Calculated properties

According to PET-OMAD-S (machine-learned potential), Ga3N2P [Imm2] has a unit cell volume of 166.1 Å³, a number of formula units Z of 2 and a volume per atom of 13.84 Å³.

At the r2SCAN level, Ag5O6Pb2 [P-31m, no. 162] shows a unit cell volume of 198.1 Å³ and a number of formula units Z of 1.

At the rev-vdW-DF2 level, CoH2Ti2 [I4/mmm, no. 139] shows a unit cell volume of 94.19 Å³ and a number of atoms in the cell of 10.

At the r2SCAN level, Rb2S4ScY [P-3m1, no. 164] shows a cell volume of 206.8 Å³ and a number of formula units Z of 1.

At the r2SCAN+rVV10 level, CuTe [P6_3mc, no. 186] shows a volume of the conventional unit cell (Z = 2) of 97.44 Å³.

At the r2SCAN+D4 level, BSe [R-3m, no. 166] shows a unit-cell volume (hexagonal axes, 12 atoms) of 195.6 Å³.

At the r2SCAN+rVV10 level, BaLi2P2 [I4/mmm, no. 139] shows a unit cell volume (Z = 2) of 197.4 Å³.

According to MACE-MPA-0 (machine-learned potential), CoNa2O4Sn [P2/m, no. 10] has a unit cell volume (8 atoms) of 95.93 Å³.

At the PBE level, NaO2Y [I4_1/amd, no. 141] shows a unit cell volume of 221.6 Å³ and a number of atoms in the cell of 16.

At the r2SCAN level, ordered Ba0.75Sr0.25Si2 [P-3m1, no. 164] shows a volume of the conventional unit cell (12 atoms) of 301.4 Å³ and a volume per atom of 25.12 Å³.

At the rev-vdW-DF2 level, O5Ta2 [Cmcm, no. 63] shows a unit cell volume (28 atoms) of 388.8 Å³.

At the PBE level, Ni2Sb2SrTi [R3m, no. 160] shows a cell volume V (hexagonal axes) of 389.7 Å³, a number of atoms in the cell of 18 and a volume per atom of 21.65 Å³.

At the r2SCAN level, HfMo [Fd-3m, no. 227] shows a volume of the unit cell (16 atoms) of 289.1 Å³.

According to r2SCAN, NiTaO4 [I41md] has a cell volume V of 254.9 Å³, a number of formula units Z of 4 and a volume per atom of 10.62 Å³.

According to PBEsol, bcc Li has a unit cell volume (2 atoms) of 40.54 Å³.

At the SevenNet-0 (machine-learned potential) level, Pd3Cu2 [P4/mmm] shows a conventional cell volume (Z = 2) of 141.2 Å³.

According to PBEsol, MoO5W [I4mm, no. 107] has a cell volume of 246.6 Å³ and a number of formula units Z of 2.

According to r2SCAN, LaTe2 [Pma2, no. 28] has a cell volume of 391.3 Å³ and a number of atoms in the cell of 12.

According to HSE03, BaCaH2O2At2 [Cm] has a cell volume of 415.5 Å³ and a number of atoms in the cell of 16.

According to SevenNet-0 (machine-learned potential), CrPPd [P-62m, no. 189] has a unit cell volume (9 atoms) of 128.3 Å³.

At the MS-PBEl level, Mg2Cu3Si [R-3m] shows a unit cell volume (hexagonal axes) of 253.4 Å³, a number of formula units Z of 3 and a volume per atom of 14.08 Å³.

At the r2SCAN+rVV10 level, Ag3AuBi4Sr4 [P-43m, no. 215] shows a volume of the conventional unit cell (Z = 1) of 358.9 Å³ and a volume per atom of 29.91 Å³.

At the PBEsol level, BiNiTe [Pmn2_1, no. 31] shows a conventional cell volume (Z = 2) of 135.7 Å³ and a volume per atom of 22.61 Å³.

At the PBEsol level, Sm2O3 [C2/m] shows a unit-cell volume of 440.4 Å³ and a number of formula units Z of 6.